First-principles data

Zn₂Co₇Y₃ [R3̄m, #166] by r²SCAN → E_f -0.15 eV per atom
Pd2CrO6 [P-1], at 600 K by r2SCAN+rVV10 → median MFP of heat-carrying phonons 16 nm, median phonon group velocity (heat-carrying modes) 4.2 km s⁻¹, median relaxation time τ of the heat carriers 3.8 ps
AlIr₂MgCa₂ [Ibam, #72] by r²SCAN → Ca-site Vzz 0.78 ×10²¹ V/m², quadrupole asymmetry parameter for calcium 0.25, magnitude of CQ(Ca) 0.767 MHz, maximum calcium nuclear quadrupole resonance (NQR) frequency 0.163 MHz, Mg-site Vzz -0.29 ×10²¹ V/m², quadrupole asymmetry parameter for magnesium 0.81
Sc5Zr5Ga6 [Amm2] by r²SCAN → E_f -0.58 eV per atom
Ru₂NbZrSi₂ [Pm, #6] by r²SCAN → E_f -0.84 eV per atom
ZnPd₃Ca₂Ge₄ [P4̄m2, #115] by r²SCAN → mean atomic volume 18.8 Å3/atom
Sc₆GeP₂S₃ [C2/m, #12] by r²SCAN → unscreened plasma frequency 4.20 eV, square root of the mean-square Fermi velocity 6.63 ×10⁵ m/s, ρ0 × λ 19.0 ×10⁻¹⁶ Ω m², minimum plasma frequency 4.01 eV, largest intraband plasma frequency 4.32 eV, resistivity × MFP along the best axis 17.7 ×10⁻¹⁶ Ω m²
half-Heusler PbPtZr by r²SCAN → k²_max (thickness-shear mode) 0.3 %, maximum effective transverse piezoelectric coefficient e31,f 0.20 C m⁻², highest thin-film figure of merit for energy harvesting (e31,f²/ε) 0.2 GPa
Ga₃Li₄Si₃O₁₂Cl [P4̄3n, #218], 300 K by r²SCAN → phonon frequency below which 50% of the heat is carried for a grain size of 100 nm 61 1/cm, phonon frequency below which 90% of the heat is carried for a grain size of 100 nm 121 1/cm
AgCeTeS [R3̄m, #166] by r2SCAN+rVV10 → hole effective mass in the ab plane 3.7 m0, effective hole mass along the crystallographic c axis 4.2 m0
SnGe₆Se₃Te₄ [R3m, #160], biaxial ε∥ = +0.75%, (0001) plane by rev-vdW-DF2 → mean atomic volume 26.3 Å3/atom
film of YSi on ZnO(0001) by r2SCAN with HSE06 band edges (remark: this method failed its lab check) → electron barrier height 0.25 eV, hole barrier height 2.25 eV
Al₁₁Zr₅ [P4mm, #99] by r²SCAN → 4d-projected local density of states at the Fermi level per eV per zirconium atom 0.63, 3p-projected local density of states at the Fermi level per eV per aluminum atom 0.12
La3Zn3Ga8 [C2/m] by r²SCAN → free-carrier plasma energy without interband screening 4.07 eV, lowest unscreened intraband plasma energy over electric-field directions 3.24 eV, ħω of the lowest plasmon 13.42 eV, negative of the ratio of the real to the imaginary part of the permittivity at 633 nm 0.15, opaque-surface solar absorptance α_sol 35 %, VLT (10 nm film) 16 %
Y₄CI₅ [C2/m, #12] by r2SCAN+rVV10 → DOS at the Fermi level (SOC included) 0.44 per eV per atom
CuPt₄CoFe₂ [P4mm, #99] by r²SCAN → Cu 3d orbital occupancy per atom 9.7, band center ε_3d − EF of occupied Cu states -2.41 eV